Hole transport in Al<sub>6</sub>MoO<sub>16</sub>Sr<sub>4</sub> (I-4m2, #119) was studied in r²SCAN+SOC, where its highest power factor normalised by the relaxation time at room temperature equals 5.1 ×10¹⁰ W/(m K² s), its highest power factor normalised by the relaxation time at 600 K equals 10 ×10¹⁰ W/(m K² s) and its highest power factor normalised by the relaxation time at 900 K equals 13 ×10¹⁰ W/(m K² s).
Within r²SCAN+rVV10, C<sub>12</sub>H<sub>19</sub>NOZn (P-1, #2) is found to have a Pugh's ratio B/G of 2.89, a v<sub>l</sub> of 3.45 km s⁻¹, a transverse acoustic velocity of 1.68 km s⁻¹, an average sound velocity of 1.88 km s⁻¹, a Debye temperature (Θ<sub>D</sub>) of 275 K and a minimum lattice thermal conductivity of 0.91 W/m-K.
Ga<sub>5</sub>PtV<sub>6</sub> (Immm, #71) was studied in r²SCAN, where its n(V 3d) per atom summed over filled states equals 3.9, its normalized first moment of the occupied V 3d projected density of states about E<sub>F</sub> equals -1.92 eV, its n(Pt 5d) per atom summed over filled states equals 8.9, its normalized first moment of the occupied Pt 5d projected density of states about E<sub>F</sub> equals -4.14 eV, its n(Ga 4s) per atom summed over filled states equals 1.1 and its normalized first moment of the occupied Ga 4s projected density of states about E<sub>F</sub> equals -7.47 eV.
Within r²SCAN+rVV10, C<sub>15</sub>H<sub>8</sub>Br<sub>2</sub>N<sub>2</sub> (P-1, #2) is found to have a n(C 2p) per atom summed over filled states of 2.7, a DOS-weighted average of E − E<sub>VBM</sub> over occupied C 2p states of -4.99 eV, a n(H 1s) per atom summed over filled states of 0.7, a DOS-weighted average of E − E<sub>VBM</sub> over occupied H 1s states of -5.97 eV, a n(N 2p) per atom summed over filled states of 3.4 and a DOS-weighted average of E − E<sub>VBM</sub> over occupied N 2p states of -3.57 eV.
LaNbO<sub>12</sub>P<sub>2</sub>S (Cc, #9) was studied in r²SCAN, where its average Bader charge of La equals 2.36 e, its average Bader charge of Nb equals 2.98 e, its average Bader charge of P equals 3.89 e, its average Bader charge of S equals 4.14 e and its average Bader charge of O equals -1.44 e.
Within r²SCAN, Ag<sub>4</sub>Ga<sub>2</sub>In<sub>2</sub>Mg<sub>3</sub> (P-3m1, #164) is found to have a rigidity modulus of 16.9 GPa, a Young's modulus of 46.7 GPa, a Poisson's ratio ν of 0.38, a crystallographic density D<sub>x</sub> of 6.56 g/cm³, a bulk modulus of 62.8 GPa and an elastic anisotropy (universal index) of 0.74.
Within r²SCAN, LaRhZn<sub>2</sub> (Cmcm, #63) is found to have a density of states at the Fermi energy of 0.47 per eV per atom.
Within r²SCAN, AsGe<sub>3</sub>La<sub>2</sub>Ni<sub>4</sub> (P4mm, #99) is found to have a reflectivity at 450 nm of 40 %, a reflectivity at 550 nm of 44 %, a reflectivity at 633 nm of 47 % and a reflectivity at 650 nm of 47 %.
Within vdW-DF-cx, Ca<sub>2</sub>O<sub>4</sub>Pt (Pbam, #55) (remark: without LO-TO splitting) is found to have an ω<sub>max</sub>(Γ) of 583 cm⁻¹.
Within r²SCAN shifted to the HSE06 gap, CaSe<sub>2</sub>O<sub>5</sub> (calcium diselenite) (Pbcn, #60) is found to have a n<sub>a</sub>(589 nm) of 1.82, an index of refraction for b-polarized light (589 nm) of 1.89 and a RI at 589 nm (along c) of 1.78.
C2CoSm (Amm2) was studied in r²SCAN, where its K<sub>0</sub> equals 174 GPa.
Ba<sub>3</sub>O<sub>6</sub>RuY (R-3c, #167) was studied in r²SCAN, where its formation energy per atom equals -2.74 eV atom⁻¹.
As<sub>4</sub>Ca<sub>4</sub>FKNa<sub>4</sub>O<sub>16</sub> (I-4, #82) was studied in HSE06, where its calculated min. direct gap equals 5.73 eV.
Within r²SCAN+rVV10, cubic Li(111)/tetragonal Mn<sub>2</sub>Au(110), coincidence cell 3 is found to have a work of separation W<sub>sep</sub> of 1.86 J m⁻², a shortest interfacial contact distance of 2.62 angstrom and a work function of Li minus that of Mn<sub>2</sub>Au of -1.80 eV.
LaAlO<sub>3</sub> (LAO) (P2<sub>1</sub>/m, #11) was studied in r²SCAN, where its signed distance to the hull of all other phases (positive above) equals 102 meV atom⁻¹.
Hg<sub>4</sub>S<sub>3</sub>Te (Pmn2<sub>1</sub>, #31) was studied in r²SCAN+rVV10 (remark: without LO-TO splitting), where its ω<sub>max</sub>(Γ) equals 274 cm⁻¹.